[r²SCAN+rVV10] La6TeBr8 (space group R-3): plasma frequency = 2.70 eV, rms Fermi velocity = 4.31 ×10⁵ m/s, resistivity times mean free path = 30.7 ×10⁻¹⁶ Ω m², lowest plasma frequency = 0.23 eV, highest plasma frequency = 3.31 eV, resistivity times mean free path along best axis = 20.6 ×10⁻¹⁶ Ω m²